DFT results

We ran HSE06 on Zr3Ti3AgIn (R3) and found that its volume of the unit cell (hexagonal axes) is 471.1 Å³ and its number of formula units Z is 3.

When Ce4O4S4Ti (C2/m, No. 12) is calculated with r2SCAN, the volume of the unit cell is 514.5 Å³ and the number of formula units Z is 2.

We ran PBEsol on Ge2NiPd (Pmn21, No. 31) and found that its volume of the unit cell (8 atoms) is 116.2 Å³ and its volume per atom is 14.53 Å³.

We ran HSE12s on CoHf5Ru4 (P4/mmm, No. 123) and found that its volume of the unit cell (Z = 1) is 165.8 Å³.